First-principles data

r2SCAN+rVV10 predicts that PbGdAuTe₃ in Cmcm has an energy above the convex hull of 34 meV per atom, a cohesive energy per atom of 3.95 eV/atom, a calculated density of 8.82 g/cm3 and an E_form (SOC) of -0.791 eV/atom.

r2SCAN+rVV10 shifted to the HSE06 gap predicts that C₆H₁₄F₂MoN₂O₄ in C2/c has a long-wavelength index of refraction of 1.67, a high-frequency dielectric constant of 2.80, a n at 589 nm of 1.70, a Δn(λ → ∞) of 0.211, an optical anisotropy Δn (589 nm) of 0.234 and a V-number of 32.

r2SCAN + spin-orbit coupling gives conduction-band electrons in CuTaS₃ in Pnma (remark: The undoped crystal's own electrons and holes change the coefficient by 10 μV/K or more up to 10¹⁹ per cm³ at 600 K and up to 10²⁰ at 900 K, and the second set's often at heavier doping and lower temperature too. Those values hang on the gap, and on giving electrons and holes the same relaxation time. r2SCAN usually makes a gap too narrow) a highest power factor normalised by the relaxation time at 300 K of 11 ×10¹⁰ W/(m K² s), a highest power factor normalised by the relaxation time at 600 K of 22 ×10¹⁰ W/(m K² s) and a highest power factor normalised by the relaxation time at 900 K of 34 ×10¹⁰ W/(m K² s).

r2SCAN gives Ba₂ScBiO₂Te₃ in Cm a reciprocal of the direction-averaged inverse hole effective mass of 0.668 m_0.

r2SCAN predicts that K2NiF4-type Sr₂FeO₄ has a net spin moment of 0.5 μB/atom.

r2SCAN predicts that FeRh₆Ir₅ in Immm has an absolute value of the spin moment μ_S at the Fe site (SOC included) of 3.27 μ_B.

r2SCAN gives Co₂Ga₂Sn in P-3m1 an absolute value of the spin moment μ_S at the Co site (SOC included) of 0.60 μ_B.

r2SCAN shifted to the HSE06 gap gives Hf3Ni4Sb2As2 in I-42m a calculated absorption threshold measured from the band-gap energy of 0.67 eV, a direct absorption onset at α = 10 μm⁻¹ of 1.64 eV, an α at 589 nm (direct transitions only) of 30 per μm and a theoretical maximum power conversion efficiency of a 0.5 μm thick solar cell from direct absorption of 11.5 %.

TM gives TiNbC₂ in R3m an E_f of -0.6 eV/atom.

r2SCAN+rVV10 predicts that Nd₄Cu₃Bi₈ in P-4m2 has a calculated density of 10.08 g/cm3, an energy relative to competing phases of 17 meV per atom and an electronic DOS g(E_F) of 0.33 per eV per atom.

r2SCAN+rVV10 gives Na₄LaNp₃Se₈ in R-3m a m_e* (DOS) of 0.55 m_0, an effective density of states in the conduction band at 300 K of 1e+19 cm^-3, a splitting between the lowest CB and the next like-spin CB of 0.00 eV, a separation between the spin-up and spin-down conduction band minima of 0.44 eV, a hole effective mass m_p* of 1.4 m_0 and a DOS effective mass m*_DOS (holes) of 2.2 m_0.

MACE-MPA-0 (machine-learned potential) predicts that CoPtIr₂Si₄ in Pm has an average volume per atom of 14 Å³/atom.